Calculated properties

crystal & symmetry & theory & result \\
\hline
tetragonal ZnSiAs$_2$ & P-4m2, #115 & r2SCAN+rVV10 & unit cell volume (4 atoms) 84.84 Å³ \\
tetragonal GdCoGe$_3$ & I4mm, #107 & DFT-HSE06 & cell volume V 174.7 Å³; number of formula units Z 2 \\